DFT results

Q: What does SOGGA give for the (100) face of MoNiSi in Pnma, #62 (6.0 Å film) (remark: doubtful: it includes the strain energy of another functional's geometry)?
A: The surface energy is 3.35 J/m2.